DFT results

alpha′-Ag3In (Pm-3m) by r2SCAN -> lowest principal value of ρ_e-ph at room temperature from the r2SCAN functional 5.74 μΩ cm
Ta-Au compound TaAu2 (I4/mmm, tetragonal) by r2SCAN -> lowest principal value of ρ_e-ph at room temperature from the r2SCAN functional 9.08 μΩ cm, r2SCAN electrical resistivity anisotropy ratio (max/min) 1.53, phonon-limited resistivity at 77 K from the Ziman formula (r2SCAN) 2.03 μΩ cm, r2SCAN phonon-limited TCR at room temperature 0.347 % per K, τ_Drude (300 K, r2SCAN) 9.3 fs, r2SCAN plasma frequency 7.15 eV